Computed values

Task: estimate the r2SCAN+U result for spinel ZnFe2O4 (Fd-3m).
Answer: magnetization allowing for noncollinear spins 0.00 T and net magnetic moment per magnetic atom with unconstrained spin directions 0.00 μ_B

Task: estimate the r²SCAN result for h-MnScO3.
Answer: magnetization allowing for noncollinear spins 0.00 T and stabilisation of the most favourable collinear or non-collinear magnetic structure with respect to FM 112 meV per magnetic atom